Computed values

Ir3Rh2Co2 in C2/m by r2SCAN meta-GGA => N(EF) with SOC 1.02 per eV per atom, SOC-corrected cohesive energy 5.55 eV atom⁻¹
PuCe3Li3S8 in R-3m by r2SCAN meta-GGA => N(EF) with SOC 0.86 per eV per atom